DFT results

Q: What does r²SCAN give for LaAgAl2Si (I4mm, no. 107) (remark: metallic, and in good metals electrons carry most of the heat)?
A: The B/G ratio is 1.99, the longitudinal sound velocity is 5.21 km/s, the shear wave velocity is 2.86 km/s, the mean sound speed is 3.19 km/s, the characteristic Debye temperature Θ is 349 K and the minimum lattice thermal conductivity is 0.82 W m⁻¹ K⁻¹.

Task: estimate the rVV10 result for Hf2TiSe6 (R-3) (+3% biaxial strain in the (0001) plane, other dimensions held).
Answer: minimum optical phonon frequency ω_min at the Γ point (imaginary modes negative) 20.12 cm^-1

Q: What does HSE06 give for the UH12C8O6(111) surface (P-1, no. 2) (outermost layer O (out of CO), subsurface H, C, O, H, HCO, C (out of CO) and H, from the bulk band edges)?
A: The valence band maximum below the vacuum level is 9.58 eV.

Task: estimate the r²SCAN result for CrNi6Zn3 (P21/m, no. 11).
Answer: density of electronic states at εF 0.78 per eV per atom

Q: What does HSE06 give for SnFBr (P21/m, no. 11)?
A: The calculated lowest direct band-gap energy E_dir is 3.020 eV and the hole eff. mass (directional harmonic avg.) is 0.466 m0.

Task: estimate the r²SCAN + SOC result for holes in L12 ScAl3 (Pm-3m) (remark: The undoped crystal's own electrons and holes change the coefficient by 10 μV/K or more up to 10²¹ per cm³ at 300 K, up to 10²¹ at 600 K and up to 10²¹ at 900 K, and the second set's often at heavier doping and lower temperature too. Those values hang on the overlap, and on giving electrons and holes the same relaxation time. r2SCAN can close a real gap. HSE06 gives these bands no gap).
Answer: thermopower at 600 K for a doping level of 1e+18 cm⁻³ 2 μV K⁻¹, thermopower at 600 K for a doping level of 1e+19 cm⁻³ 2 μV K⁻¹, thermopower at 600 K for a doping level of 1e+20 cm⁻³ 2 μV K⁻¹ and thermopower at 600 K for a doping level of 1e+21 cm⁻³ 1 μV K⁻¹

Q: What does SCAN give for L12 PtNi3 (Pm-3m) (-1% biaxial strain in the (110) plane)?
A: The net spin moment is 0.73 μ_B/atom.
When unstrained PtNi3 (Cu3Au type, Pm-3m) is measured, the saturation moment per atom is 0.415 μB (0 K, ordered state).

Q: What does r²SCAN + SOC give for holes in C8H6CdCl2N4 (Cmcm)?
A: The maximum power factor per unit relaxation time (PF/τ) at 300 K is 7.7 ×10¹⁰ W/(m K² s), the maximum power factor per unit relaxation time (PF/τ) at 600 K is 9.1 ×10¹⁰ W/(m K² s) and the maximum power factor per unit relaxation time (PF/τ) at 900 K is 10 ×10¹⁰ W/(m K² s).

Task: estimate the r²SCAN shifted to the HSE06 gap result for Li2LaTbO2Se2 (P4mm, no. 99).
Answer: refractive index n (λ → ∞) 2.25, electronic contribution to the dielectric constant 5.07, refractive index at a wavelength of 589 nm 2.34, Δn(λ → ∞) 0.082, birefringence at 589 nm 0.096 and Abbe coefficient 19

Q: What does HSE06 give for an Er(Cd) center in Cu2CdGeTe2Se2 (C2, no. 5) (remark: 4f levels left out)?
A: The (1+/0) level relative to the valence band maximum is 0.79 eV and the (1+/0) level's depth below the conduction band minimum is 0.00 eV.

Q: What does r²SCAN+rVV10 give for the BaSn2S5(010) surface (Pccn, no. 56) (outermost layer a half layer of BaS, subsurface S)?
A: The vertical relaxation of surface barium (negative towards the centre of the slab) is -0.38 Å and the vertical relaxation of surface sulfur (negative towards the centre of the slab) is 0.02 Å.

Q: What does HSE06 give for NaYMgCl6 (P-31c, no. 163)?
A: The calculated direct band gap is 6.45 eV and the bandgap calculated with spin–orbit coupling (SOC) is 6.35 eV.

Q: What does HSE06 give for Ag2HfF6 (P-62m, no. 189)?
A: The electronic contribution to the dielectric constant is 2.81, the RI is 1.68, the optical birefringence is 0.007, the R (below Eg) is 0.064 and the high-frequency polarizability α∞ is 10.0 Å³ per formula unit.

Task: estimate the r²SCAN result for CrPt12Cu3 (P4/mmm, no. 123) (remark: metallic, and in good metals electrons carry most of the heat).
Answer: B/G ratio 2.98, longitudinal sound velocity 4.36 km/s, shear wave velocity 2.10 km/s, mean sound speed 2.36 km/s, characteristic Debye temperature Θ 288 K and minimum lattice thermal conductivity 0.80 W m⁻¹ K⁻¹

Task: estimate the r²SCAN result for the (0001) surface of Nd2Zn6Ge3 (P-62m) (ending in Nd2Zn3 over Zn3Ge3).
Answer: WF 3.58 eV

Q: What does r²SCAN give for the (001) surface of Fe5CoGe6 (P2/m) (ending in FeGe over Ge and 2 Fe and, on the other side, ending in Ge over FeCo)?
A: The surface energy averaged over both terminations is 1.30 J/m² and the average isotropic surface stress (positive = tensile) is 1.1 N/m.